DFT (r2SCAN) predicts that CsRb2Ta3O6(BO3)2 (Amm2) has a conventional cell volume (Z = 2) of 541.2 Å³.

rev-vdW-DF2 predicts that PtS4Te4Zr3 (P2/m) has a conventional cell volume of 309.3 Å³, a number of atoms in the cell of 12 and a volume per atom of 25.78 Å³.